HSE06 run on NiCs2F5 (space group P4/mmm), -1.2% uniaxial strain along [001] finished: highest zone-center phonon frequency of the computed cell = 582.7 cm-1, highest spin moment of any atom = 0.878 Bohr magnetons, strain energy = 0.565 meV per atom, axial stress under uniaxial loading (tensile positive) = -0.713 GPa
rVV10 run on ZnMnS2 (space group P-4m2), on the lattice of MnZnSe2 finished: highest zone-center phonon frequency of the computed cell = 275.5 cm-1, highest spin moment of any atom = 4.007 Bohr magnetons
PET-OMat-S (machine-learned potential) run on NbTaCr2F12 (space group I4/mmm) (remark: doubtful: it relaxed to a cell whose proportions differ from the given one's by over 8%) finished: highest zone-center phonon frequency of the computed cell = 635.2 cm-1
MACE-MPA-0 (machine-learned potential) run on Y4Te3Se3S (space group C2) finished: highest zone-center phonon frequency of the computed cell = 243.3 cm-1
r²SCAN+D3(BJ) run on VZrBr6 (space group P-31m), at 3 GPa finished: highest zone-center phonon frequency of the computed cell = 290.2 cm-1, highest spin moment of any atom = 2.460 Bohr magnetons
r2SCAN run on Ca3Bi2 (tricalcium dibismuthide) (space group P-3m1) (remark: doubtful: it relaxed to a cell whose proportions differ from the given one's by over 8%) finished: highest zone-center phonon frequency of the computed cell = 183.9 cm-1
PET-MAD-S 1.6 (machine-learned potential) run on BiInTi6 (space group P-6m2) finished: highest zone-center phonon frequency of the computed cell = 275.0 cm-1
PBEsol run on HgAg2SiTe2Se2 (space group Pc) finished: highest zone-center phonon frequency of the computed cell = 401.6 cm-1, enthalpy of mixing ΔH_mix from the Pmn21 end members Ag2HgSiTe4 and Ag2HgSiSe4 = 3.971 meV per atom
PET-OMat-S+D3(BJ) (machine-learned potential) run on InAlS3 (space group Cc) finished: highest zone-center phonon frequency of the computed cell = 496.8 cm-1, enthalpy of mixing ΔH_mix from the I41md end members In2S3 and Al2S3 = -7.371 meV per atom
PET-MAD-S 1.6+D3(BJ) (machine-learned potential) run on W4ZrHfO16 (space group C2/m) (remark: doubtful: it relaxed to a cell whose proportions differ from the given one's by over 8%) finished: highest zone-center phonon frequency of the computed cell = 1026 cm-1, enthalpy of mixing ΔH_mix from the C2/m end members ZrW2O8 and HfW2O8 = -0.013 meV per atom
HSE06 run on Ba3Pb3Sr2Ta4O18 (space group P-6) finished: highest zone-center phonon frequency of the computed cell = 825.9 cm-1, enthalpy of mixing ΔH_mix from the P63/m end members Ba3SrTa2O9 and Pb3SrTa2O9 = 4.818 meV per atom
SevenNet-0+D3(BJ) (machine-learned potential) run on TiAg3LiSe2S2 (space group Cmm2) finished: highest zone-center phonon frequency of the computed cell = 362.7 cm-1
r2SCAN run on BiLi2RbBr5Cl (space group P1) finished: highest zone-center phonon frequency of the computed cell = 259.4 cm-1, enthalpy of mixing ΔH_mix from the R-3 end members RbLi2BiCl6 and RbLi2BiBr6 = 0.038 meV per atom
HSE12+SOC run on CsKPtC2 (space group P3m1) finished: highest zone-center phonon frequency of the computed cell = 1912 cm-1
HSE06 run on LaYO3 (lanthanum yttriate) (space group R-3) finished: highest zone-center phonon frequency of the computed cell = 560.5 cm-1
r2SCAN run on Y4As3N (space group Pm-3m) finished: highest zone-center phonon frequency of the computed cell = 238.0 cm-1
Stillinger-Weber (force field) run on Zn2CdSeS2 (space group Cc) finished: highest zone-center phonon frequency of the computed cell = 450.1 cm-1, enthalpy of mixing ΔH_mix from the Cc end members CdZn2Se3 and CdZn2S3 = 8.572 meV per atom